Sn₅S₂SeTe₂ [R3̄m], P = 8 GPa / r2SCAN meta-GGA / lattice constant a: 4.147 Å / lattice constant c: 49.89 Å / density: 6.648 g/cm³ / mean distance to the nearest neighbour: 2.883 Å / shortest distance from Te to its first shell of neighbours: 3.031 Å / longest distance from Te to its first shell of neighbours: 3.033 Å
hexagonal GaTe, Br substitutional on Te (Br(Te)) / r2SCAN+rVV10 with HSE06 band edges / zero phonon line (hole capture at charge -1): 0.47 eV / relaxation energy (hole capture at charge -1): 0.34 eV / mean phonon energy (hole capture at charge -1): 14 meV / classical barrier to nonradiative capture (hole capture at charge -1): 0.01 eV
Mn₂Ba₂O₅ [Pbam], T = 300 K / r2SCAN+U / frequency below which heat is carried (50%): 63 cm-1 / frequency below which heat is carried (90%): 230 cm-1
Nb₂SiTe₄ [P2/m] / r2SCAN+rVV10 / electrons per atom (filled shells, Nb 4d): 4.3 / band centre from the Fermi level (filled shells, Nb 4d): -2.65 eV / electrons per atom (filled shells, Si 3p): 2.7 / electrons per atom (filled shells, Te 5s): 1.8 / band centre from the Fermi level (filled shells, Te 5s): -11.40 eV / electrons per atom (filled shells, Te 5p): 4.1
BiPd₃ [Pmma], neutral Pd vacancy (V(Pd)) (site 2 of 4), 32 atoms/cell / r2SCAN meta-GGA / density of states within about 0.4 eV of the Fermi level: 0.480 states/eV per atom
ZrZnMgO₄ [Imma], T = 300 K / r2SCAN meta-GGA / frequency below which heat is carried in 100 nm grains (50%): 91 cm-1 / frequency below which heat is carried in 100 nm grains (90%): 248 cm-1
ZnRhLa₂ [P2/m] / r2SCAN meta-GGA / field gradient Vzz (Zn): 1.77 ×10²¹ V/m² / field gradient's asymmetry (Zn): 0.35 / quadrupole coupling size (Zn): 5.23 MHz / highest NQR line (Zn): 1.53 MHz
Al₄ZnBa₂Si₃ [P4̄m2] / r2SCAN meta-GGA / states at the Fermi level per eV per atom of its element (Ba 5d): 0.27 / states at the Fermi level per eV per atom of its element (Zn 3d): 0.007 / states at the Fermi level per eV per atom of its element (Al 3p): 0.21 / states at the Fermi level per eV per atom of its element (Si 3p): 0.11